Task: estimate the PBEsol result for a Bi_Pd center (4-fold site) in Co3Pd2CuSe8 (R3m) (on 1 of 4 sublattice sites).
Answer: N(E) within ~0.4 eV of E_F 0.512 states/eV per atom

Task: estimate the HSE06 result for HfMoGe (Pnma) ((010) in-plane biaxial strain of -0.5%).
Answer: N(E) within ~0.4 eV of E_F 0.321 states/eV per atom, strain energy 0.679 meV/atom and ⟨σ_∥⟩ (tension positive) -1.356 GPa

Q: What does MS-PBEl give for Fr2HgF6 (Fm-3m) (remark: doubtful: the average over energy may be far from the value at the Fermi level itself, and can even change the other way)?
A: The N(E) within ~0.4 eV of E_F is 0.616 states/eV per atom.

Q: What does MS2 give for Ta4V6GaSi (P-3m1)?
A: The N(E) within ~0.4 eV of E_F is 1.036 states/eV per atom.

Q: What does PBEsol give for MoMnAs (P4/nmm) (+1.5% uniaxial strain along [100])?
A: The N(E) within ~0.4 eV of E_F is 0.731 states/eV per atom, the highest spin moment of any atom is 2.879 μ_B, the strain energy is 0.444 meV/atom and the tension-positive uniaxial stress is 0.691 GPa.

Task: estimate the SCAN result for LaYRh2In4 (C2/m) (at 3 gigapascals).
Answer: N(E) within ~0.4 eV of E_F 0.456 states/eV per atom

Q: What does LDA give for FePt3Ni2 (P1) (P1-ordered)?
A: The N(E) within ~0.4 eV of E_F is 1.136 states/eV per atom, the near-E_F spin polarization is -37.26 % and the highest spin moment of any atom is 2.989 μ_B.

Task: estimate the optB88-vdW result for ordered Hf0.5Ti2.5MoGa2 (C2/m) ((001) in-plane biaxial strain of +1.6%).
Answer: N(E) within ~0.4 eV of E_F 0.651 states/eV per atom

Task: estimate the optB88-vdW result for MgHfNi2 (Cmmm).
Answer: N(E) within ~0.4 eV of E_F 0.627 states/eV per atom